Computed values

1. BaGe7P12 (R-3, no. 148): r²SCAN shifted to the HSE06 gap ordinary index no at 589 nm (E ⊥ c) 4.20, index of refraction for c-polarized light (589 nm) 3.79
2. gallium(III) nitride, nitrogen-site oxygen paired with a vacant gallium site: hybrid DFT (HSE06) net magnetic moment of the defect with charge -1 1 Bohr magnetons, net magnetic moment of the defect with charge -2 0 Bohr magnetons
3. Ca3YSe3I (Pm-3m, no. 221): r²SCAN+rVV10 enthalpy of formation -1.89 eV/atom
4. SrCa3Ge2 (Pmc21), Li on Sr's site: DD-RSH-CAM acceptor ionization energy (-/0) 0.01 eV, charge-state transition level (-/0) under the CBM 0.75 eV
5. Ba3NiSb2O9 (P63/mmc): r²SCAN+U and HSE06 εs 17.1 [measured: static permittivity = 14 (ceramic, at 7.8 GHz)]
6. Au2P2S6 (C2/m, no. 12): r²SCAN+rVV10 Au 5d orbital occupancy per atom 9.5, Au 5d-band center vs. EF (occupied states) -4.16 eV, P 3p orbital occupancy per atom 3.0, S 3p orbital occupancy per atom 4.4, S 3p-band center vs. EF (occupied states) -3.68 eV
7. Ca4BiNTe (Cmcm): r²SCAN+rVV10 Pugh's ductility index (B/G) 1.50, longitudinal elastic wave velocity (vl) 4.50 km s⁻¹, transverse sound velocity 2.67 km s⁻¹, average sound speed v_avg 2.96 km s⁻¹, θ_Debye 297 K, theoretical minimum κL 0.62 W/m-K
8. CsScCrCl6 (C2): r²SCAN with spin–orbit coupling anisotropy constant K 0.20 MJ/m³, magnetocrystalline anisotropy (MCA) 0.35 meV per magnetic atom, μ₀M_spin 0.17 T
9. HfW2S6 (P-31m): rVV10 (remark: without LO-TO splitting) top zone-centre optical mode 355 cm^-1
10. Ra2GdCu2CoO7 (Pmmm): r²SCAN+U Co 3d orbital occupancy per atom 7.1, Co 3d-band center vs. VBM (occupied states) -3.70 eV, O 2p orbital occupancy per atom 5.1, O 2p-band center vs. VBM (occupied states) -2.53 eV
11. layered double perovskite Cs4Bi2CdCl12: r²SCAN+rVV10 splitting of the top two valence bands 0.14 eV
12. CuAu-ordered Ga0.5Al0.5As (P-4m2, no. 115), hydrogen at an interstitial site: DD-RSH-CAM charge-state transition level (-/+) referenced to the VBM 0.99 eV, charge-state transition level (-/+) under the CBM 1.02 eV
13. NaAc2OsO6 (P21/c, no. 14): r²SCAN shifted to the HSE06 gap computed absorption threshold measured from the band-gap energy 0.25 eV, direct absorption edge (α = 10 μm⁻¹) 2.91 eV, direct absorption coefficient at 589 nm 0.00 per μm, theoretical maximum power conversion efficiency of a 0.5 μm thick solar cell from direct absorption 6.0 %
14. Ti5Ge3 (P63/mcm, no. 193): DFT (r2SCAN) optical dielectric constant (real part, 633 nm) 1.3, optical dielectric constant (imaginary part, 633 nm) 23
15. bismuth sulphate (C2/c, no. 15): hybrid DFT (HSE06) computed direct band gap 6.04 eV, computed energy gap including spin-orbit interaction 4.87 eV, computed minimum direct band gap with spin-orbit coupling 4.88 eV
16. ordered Sb1.5P0.5As2Al (R3m, no. 160): DFT (r2SCAN) (remark: without LO-TO splitting) top zone-centre optical mode 388 cm^-1